Calculated properties

compound	symmetry	theory	result
Ba2Ga3Mg4Zn	P-4m2	r²SCAN	lightness (L*) 74; CIELAB a* 4; CIELAB b* (+ yellow, − blue) -4; C* (CIELAB color) 6
Ti2IrIn	P4/mmm	r²SCAN	lightness (L*) 77; CIELAB a* 3; CIELAB b* (+ yellow, − blue) 3; C* (CIELAB color) 4
La2Cu3Sn	Fmmm	r²SCAN	lightness (L*) 77; CIELAB a* 5; CIELAB b* (+ yellow, − blue) 6; C* (CIELAB color) 8
Ga3Mg3Ni	C2/m	r²SCAN	lightness (L*) 79; CIELAB a* 6; CIELAB b* (+ yellow, − blue) -6; C* (CIELAB color) 8
NiPTa2	Amm2	r²SCAN	lightness (L*) 78; CIELAB a* -1; CIELAB b* (+ yellow, − blue) 5; C* (CIELAB color) 5
HfPd2Au2	C2/m	r²SCAN	lightness (L*) 77; CIELAB a* -3; CIELAB b* (+ yellow, − blue) 2; C* (CIELAB color) 4
Sb4Se3	R-3m	r2SCAN+rVV10	lightness (L*) 83; CIELAB a* -3; CIELAB b* (+ yellow, − blue) 1; C* (CIELAB color) 3
AgPdRhSn	F-43m	r²SCAN	lightness (L*) 75; CIELAB a* 1; CIELAB b* (+ yellow, − blue) 5; C* (CIELAB color) 5
η-carbide CMo6Ni6	-	r²SCAN	lightness (L*) 84; CIELAB b* (+ yellow, − blue) 2; C* (CIELAB color) 4
PSc6Se2Te3	C2/m	r²SCAN	lightness (L*) 58; CIELAB a* 6; CIELAB b* (+ yellow, − blue) 2; C* (CIELAB color) 7
Ca2Pd2Zn3	C2/m	r²SCAN	lightness (L*) 84; CIELAB a* 0.00; CIELAB b* (+ yellow, − blue) 17; C* (CIELAB color) 17
ReSiTa	P-62m	r²SCAN	lightness (L*) 77; CIELAB a* -4; CIELAB b* (+ yellow, − blue) -1; C* (CIELAB color) 4
Cu2MnS4Zn	I-42m	r²SCAN	lightness (L*) 40; CIELAB a* -5; CIELAB b* (+ yellow, − blue) -22; C* (CIELAB color) 23
Ba2Pd2Zn15	R-3m	r²SCAN	lightness (L*) 86; CIELAB a* -2; CIELAB b* (+ yellow, − blue) 3; C* (CIELAB color) 4
Sb2Ti6Zn	P-62m	r²SCAN	lightness (L*) 76; CIELAB a* 4; CIELAB b* (+ yellow, − blue) 0.00; C* (CIELAB color) 4
Mg2ZnZr	P4mm	r²SCAN	lightness (L*) 81; CIELAB a* -1; CIELAB b* (+ yellow, − blue) -3; C* (CIELAB color) 3
VWMo2	Fm-3m	r²SCAN	lightness (L*) 80; CIELAB a* 1; CIELAB b* (+ yellow, − blue) 2; C* (CIELAB color) 2
Al2Pt2Sc	P21/m	r²SCAN	lightness (L*) 77; CIELAB a* -1; CIELAB b* (+ yellow, − blue) 6; C* (CIELAB color) 6
Sr4PdAg2	C2/m	r²SCAN	lightness (L*) 81; CIELAB a* 0.00; CIELAB b* (+ yellow, − blue) 6; C* (CIELAB color) 6
MoNZr	P4/nmm	r²SCAN	lightness (L*) 71; CIELAB a* 2; CIELAB b* (+ yellow, − blue) -7; C* (CIELAB color) 7
BaRh3Si2	Imma	r²SCAN	lightness (L*) 76; CIELAB a* -1; CIELAB b* (+ yellow, − blue) 3; C* (CIELAB color) 3
Pt12Sc3Zr	P4/mmm	r²SCAN	lightness (L*) 81; CIELAB a* 0.00; CIELAB b* (+ yellow, − blue) -3; C* (CIELAB color) 3
LaScP	P4/nmm	r²SCAN	lightness (L*) 68; CIELAB a* -1; CIELAB b* (+ yellow, − blue) 10; C* (CIELAB color) 10
B2TaTi	Amm2	r²SCAN	lightness (L*) 75; CIELAB a* 0.00; CIELAB b* (+ yellow, − blue) 6; C* (CIELAB color) 6
Y2Zn2Ga	C2/m	r²SCAN	lightness (L*) 75; CIELAB a* 4; CIELAB b* (+ yellow, − blue) 7; C* (CIELAB color) 8
La6Ni6P17	I-43m	r²SCAN	lightness (L*) 75; CIELAB a* -5; CIELAB b* (+ yellow, − blue) 4; C* (CIELAB color) 6
Sc3In3TiSe8	R-3m	r2SCAN+rVV10	lightness (L*) 64; CIELAB a* 0.00; CIELAB b* (+ yellow, − blue) -4; C* (CIELAB color) 4
AuCaNSr2	P4/mmm	r2SCAN+rVV10	lightness (L*) 50; CIELAB a* 8; CIELAB b* (+ yellow, − blue) -12; C* (CIELAB color) 14
CuPtTi2	I4/mmm	r²SCAN	lightness (L*) 77; CIELAB a* 4; CIELAB b* (+ yellow, − blue) 4; C* (CIELAB color) 6
Mg4IrPtSn2	P-6m2	r²SCAN	lightness (L*) 74; CIELAB a* 3; CIELAB b* (+ yellow, − blue) 3; C* (CIELAB color) 4
GeOsSiY	P21/m	r²SCAN	lightness (L*) 70; CIELAB a* 1; CIELAB b* (+ yellow, − blue) -3; C* (CIELAB color) 3
Ni6Y5	Cmmm	r²SCAN	lightness (L*) 81; CIELAB a* 0.00; CIELAB b* (+ yellow, − blue) 3; C* (CIELAB color) 3